When the (211) facet of tetragonal lutetium copper oxide (LuCu2O4) (space group I41/a, #88) (terminated by O over Cu, from the bulk band edges) is calculated with DFT-HSE06, the surface IP is 6.16 eV.
We ran HSE06+D3 on tetragonal mercury beryllium telluride (HgBeTe2) (space group I-42d, #122) and found that its V/N is 26.5 Å^3/atom.
We ran DFT-r2SCAN on tetragonal La-Mg-Zn-Ga compound La2MgZn4Ga3 (space group P-4m2, #115) and found that its interband ε_2 averaged over 800–2500 nm is 30.
We ran DFT-r2SCAN on orthorhombic Mn-Ga compound Mn5Ga (space group Cmmm, #65) and found that its decomposition energy (negative if stable) is 14 meV atom⁻¹ and its density of states at the Fermi level is 0.60 per eV per atom.
We ran DFT-r2SCAN on tetragonal Al2Au2NiPdTi2 (space group P-4m2, #115) and found that its formation energy per atom is -0.55 eV/atom.
We ran r2SCAN+SOC on cinnabar-type HgSe (space group P3221) (remark: The undoped crystal's own electrons and holes change the coefficient by 10 μV/K or more up to 10¹⁸ per cm³ at 900 K, and the second set's often at heavier doping and lower temperature too. Those values hang on the gap, and on giving electrons and holes the same relaxation time. r2SCAN usually makes a gap too narrow. HSE06 gives these bands a gap of 1.40 eV) and found that its electrical conductivity per relaxation time σ/τ of the undoped material at 600 K is 0.00040 ×10¹⁸ per Ω m s and its electrical conductivity per relaxation time σ/τ of the undoped material at 900 K is 0.019 ×10¹⁸ per Ω m s.
We ran DFT-r2SCAN on beta-O2Pb (space group P42/mnm, #136) (at 300 K) and found that its median mean free path (MFP) of heat-conducting phonons is 31 nm, its median heat-carrier speed is 2.6 km/s and its median relaxation time of heat-carrying phonons is 11 ps.
We ran DFT-PBEsol on pyrochlore In2O7Si2 and found that its ⟨ε_∞⟩ is 4.289, its static refractive index n(0) averaged over directions is 2.071 and its n_e − n_o is 0.000.
When cubic Ti-Ir-Bi compound Ti6IrBi (space group Pm-3, #200) (+0.5% biaxial strain in the (001) plane) is calculated with DFT-r2SCAN, the lowest zone-centre optic mode frequency (negative when imaginary) is 94.69 1/cm.
We ran DFT-PBEsol on trigonal magnesium zinc selenide (MgZn5Se6) (space group P3m1, #156) and found that its lowest zone-centre optic mode frequency (negative when imaginary) is 28.14 1/cm, its ⟨ε_∞⟩ is 6.808, its static refractive index n(0) averaged over directions is 2.609 and its n_e − n_o is -0.013.
When tetragonal ruthenium oxide (RuO2) (space group P42/mnm, #136) (-2.25% biaxial strain in the (001) plane, other dimensions held) is calculated with DFT-HSE06, the lowest zone-centre optic mode frequency (negative when imaginary) is 177.1 1/cm.
When unstrained Ca2SnO4 (Pbam) is measured, the band gap is 5.05 eV. We ran HISS on Ca2SnO4 (space group Pbam) (+3% biaxial strain in the (001) plane, other dimensions held) and found that its computed minimum vertical band gap is 5.370 eV, its total energy per atom referenced to zero strain is 22.05 meV atom⁻¹ and its average in-plane stress (tensile positive) is 8.523 GPa.
When LaZn2GaGe (space group Imm2) is calculated with DFT-r2SCAN, the L* (CIELAB colour) is 79, the a* (CIELAB colour) is 2, the b* is -3 and the C*_ab is 4.
When the (101) facet of tetragonal osmium oxide (OsO2) (space group P42/mnm, #136) is calculated with DFT-r2SCAN, the work function Φ is 5.01 eV.
When tetragonal yttrium scandium phosphide (Y2ScP2) (space group P4/mbm, #127) is calculated with DFT-r2SCAN, the bare intraband plasma frequency ħω_p is 2.78 eV, the lowest of the three principal unscreened plasma energies is 2.73 eV, the lowest-energy plasmon is 16.32 eV, the opaque-surface solar absorptance α_sol is 60 %, the visible light transmission (VLT) through a 10 nm film is 37 % and the hyperbolic spectral bandwidth Δ(ħω) is 0.00 eV.
When cubic Ba4ClO18Os6 (space group I23, #197) is calculated with DFT-r2SCAN, the largest local spin moment inside an integration sphere is 0.59 Bohr magnetons.
We ran r2SCAN with HSE06 band edges on the V_As defect in orthorhombic Al2As2Ga2O9 (space group Pbam, #55) (remark: further charges may be stable) and found that its no. of unpaired electrons for defect charge -2 is 1 and its no. of unpaired electrons for defect charge -3 is 0.00.
When Ca on Hf's site next to In on Hf's site in monoclinic HfO2 (space group P21/c) is calculated with DFT-HSE06 (remark: the host may rearrange around Ca_Hf–In_Hf(0); shallow levels aren't counted), the upper limit of the stable charge-state range is 0 e.
We ran DFT-PBEsol on Ca3CoC4 (space group C2/m) (+1% biaxial strain in the (100) plane, other dimensions held) and found that its lowest zone-centre optic mode frequency (negative when imaginary) is 73.59 1/cm.
We ran DFT-HSE06 on the O_i defect in rhombohedral silver tantalum oxide (AgTaO3) (space group R-3c, #167) (remark: further charges may be stable) and found that its (+/0) charge transition level above the VBM is 0.57 eV, its (+/0) charge transition level below the CBM is 2.80 eV, its (0/2-) charge transition level above the VBM is 1.67 eV and its (0/2-) charge transition level below the CBM is 1.70 eV.
When monoclinic palladium tin antimonide (Pd8SnSb2) (space group Cm, #8) is calculated with DFT-r2SCAN, the D(E_F) with spin-orbit interaction is 0.37 per eV per atom.
When triclinic barium copper iridium oxide (BaCuIrO5) (space group P-1, #2) is calculated with DFT-r2SCAN, the 44 component of the elastic stiffness tensor in Voigt notation is 50.5 GPa, the 55 component of the elastic stiffness tensor in Voigt notation is 54.4 GPa, the 66 component of the elastic stiffness tensor in Voigt notation is 51.3 GPa, the 14 component of the elastic stiffness tensor in Voigt notation is -1.9 GPa, the 15 component of the elastic stiffness tensor in Voigt notation is 17.1 GPa and the 16 component of the elastic stiffness tensor in Voigt notation is -21.5 GPa.
We ran DFT-HSE06 on monoclinic BaGaO5ScSr (space group Cc, #9) (temperature: 300) and found that its c-axis κ_l at room temperature obtained by solving the BTE at the HSE06 level is 2.70 W/(m K).
When cubic W-Fe compound WFe5 (space group F-43m, #216) is calculated with DFT-r2SCAN, the ε_2^inter(3 eV) is 22 and the ε_2^inter(5 eV) is 10.
We ran r2SCAN+rVV10 on triclinic C5H6Cl2GaN (space group P-1, #2) and found that its electron effective mass is 6.30 m₀.
We ran r2SCAN+SOC on trigonal Hf-Ti-Fe compound HfTiFe4 (space group P-3m1, #164) and found that its local orbital moment on Ti for spin quantisation along the c axis is -0.012 Bohr magnetons.
When monoclinic Br2IMnRb (space group P21/m, #11) is calculated with r2SCAN+U+rVV10, the convex hull distance ΔE_hull is 55 meV atom⁻¹, the ρ is 3.99 g/cm3 and the formation energy per atom including spin-orbit coupling is -1.393 eV/atom.
When rhombohedral Bi3Ge3S3Se9Y (space group R3c, #161) is calculated with DFT-HSE06, the computed band gap is 1.82 eV.
When MnNiRuSi (space group F-43m) is calculated with DFT-r2SCAN, the n(Si 3p) per atom summed over filled states is 3.0 and the occupied Si 3p band center relative to the Fermi level is -5.07 eV.
We ran DFT-r2SCAN on the rhombohedral S3Se4SiY8(0001) surface (space group R-3m, #166) (terminated by 4 Se over 4 Y) and found that its work function Φ is 5.58 eV.
We ran DFT-r2SCAN on tetragonal potassium manganese phosphide (KMnP) (space group P4/nmm, #129) (at 600 K) and found that its median velocity of phonons carrying heat along the worst-conducting direction is 1.2 km/s and its median lifetime of heat-carrying phonons along the direction of lowest thermal conductivity is 9.7 ps.
When monoclinic rubidium sodium indium chloride (RbNaInCl3) (space group P21/m, #11) is calculated with r2SCAN+rVV10, the electron effective mass is 1.10 m₀.